First-principles data

Task: estimate the r²SCAN+rVV10 result for monoclinic O6Sn3W (C2/c).
Answer: W-site V_zz 24.5 ×10²¹ V/m² and asymmetry parameter of the electric field gradient at W 0.12

Q: What does r²SCAN+rVV10 give for a CoPt(001) [P4/mmm]/FeAl3Si2(001) [Pbcn] junction?
A: The work of separation is 4.24 J/m2, the smallest cross-interface atomic separation is 2.27 Å and the interfacial contact potential is -0.523 eV.

Task: estimate the r²SCAN result for tetragonal InNZr3 (P4/mbm) (remark: metallic, and in good metals electrons carry most of the heat).
Answer: bulk/shear modulus ratio 2.72, compressional wave velocity 5.45 km/s, transverse elastic wave velocity v_t 2.71 km/s, average acoustic velocity 3.04 km/s, θ_Debye 343 K and κ_ph,min 0.87 W/(m K)

Q: What does MACE-MPA-0 (machine-learned potential) give for monoclinic I4InK2Tl (P2/m)?
A: The lowest ω_opt(Γ) (< 0 if imaginary) is 23.92 1/cm.